O-Hf-Si glass (16.7 at.% Hf and 16.7 at.% Si, balance O), antimony atom occupying a hafnium site by DFT-HSE06 (remark: this method failed its lab check; a learned potential made the glass) → standard deviation over sites of the +1/0 transition level above the valence band edge 0.25 eV, standard deviation over sites of the 0/-1 transition level above the valence band edge 0.29 eV, standard deviation over sites of the +1/-1 transition level above the valence band edge 0.25 eV
O-Zr-Al glass (18.2 at.% Zr and 18.2 at.% Al, balance O), boron interstitial by DFT-HSE06 (remark: this method failed its lab check; a learned potential made the glass; the carrier often lies away from the defect) → standard deviation over sites of the +3/+2 transition level above the valence band edge 0.18 eV
O-Ta glass (28.6 at.% Ta, balance O), iron interstitial by DFT-HSE06 (remark: this method failed its lab check; a learned potential made the glass) → standard deviation over sites of the +3/+2 transition level above the valence band edge 0.12 eV, standard deviation over sites of the +2/+1 transition level above the valence band edge 0.14 eV, standard deviation over sites of the +1/0 transition level above the valence band edge 0.21 eV
O-Ti glass (33.3 at.% Ti, balance O), silver atom occupying a titanium site by DFT-HSE06 (remark: this method failed its lab check; a learned potential made the glass) → standard deviation over sites of the 0/-1 transition level above the valence band edge 0.30 eV, standard deviation over sites of the -1/-2 transition level above the valence band edge 0.21 eV, standard deviation over sites of the -2/-3 transition level above the valence band edge 0.08 eV, standard deviation over sites of the 0/-2 transition level above the valence band edge 0.12 eV, standard deviation over sites of the -1/-3 transition level above the valence band edge 0.11 eV